Simulation summary

[DFT-r2SCAN] double perovskite Sr2HoNbO6: shear modulus = 80.3 GPa, modulus of elasticity in tension = 205 GPa, Poisson ratio = 0.27, ρ = 6.28 g cm⁻³, modulus of hydrostatic compression = 151 GPa, universal anisotropy index (5G_V/GR + KV/KR − 6) = 0.11
[DFT-r2SCAN] Ca3La2Si4 in P2_1/c: shear modulus = 39.4 GPa, modulus of elasticity in tension = 95.0 GPa, Poisson ratio = 0.21, ρ = 3.59 g cm⁻³, modulus of hydrostatic compression = 52.7 GPa, universal anisotropy index (5G_V/GR + KV/KR − 6) = 0.47
[DFT-r2SCAN] VMn5Al4 in P4/mmm: shear modulus = 63.7 GPa, modulus of elasticity in tension = 155 GPa, Poisson ratio = 0.22, ρ = 5.14 g cm⁻³, modulus of hydrostatic compression = 91.0 GPa, universal anisotropy index (5G_V/GR + KV/KR − 6) = 3.3
[DFT-r2SCAN] Ta2FeSi2 in C2/m: shear modulus = 129 GPa, modulus of elasticity in tension = 323 GPa, Poisson ratio = 0.25, ρ = 11.2 g cm⁻³, modulus of hydrostatic compression = 212 GPa, universal anisotropy index (5G_V/GR + KV/KR − 6) = 0.28
[r2SCAN+rVV10] C12H32Se2Si4 in P-1: shear modulus = 4.2 GPa, modulus of elasticity in tension = 11.0 GPa, Poisson ratio = 0.30, ρ = 1.48 g cm⁻³, modulus of hydrostatic compression = 8.9 GPa, universal anisotropy index (5G_V/GR + KV/KR − 6) = 3.8
[DFT-r2SCAN] Ti7MoN8 in Fm-3m: shear modulus = 191 GPa, modulus of elasticity in tension = 474 GPa, Poisson ratio = 0.24, ρ = 5.91 g cm⁻³, modulus of hydrostatic compression = 305 GPa, universal anisotropy index (5G_V/GR + KV/KR − 6) = 0.22
[DFT-r2SCAN] Hf3Rh2C2 in I4/mmm: shear modulus = 119 GPa, modulus of elasticity in tension = 303 GPa, Poisson ratio = 0.27, ρ = 12.8 g cm⁻³, modulus of hydrostatic compression = 220 GPa, universal anisotropy index (5G_V/GR + KV/KR − 6) = 0.45
[DFT-r2SCAN] MgNi3Zn2 in P4/mmm: shear modulus = 65.1 GPa, modulus of elasticity in tension = 169 GPa, Poisson ratio = 0.29, ρ = 7.48 g cm⁻³, modulus of hydrostatic compression = 136 GPa, universal anisotropy index (5G_V/GR + KV/KR − 6) = 2.1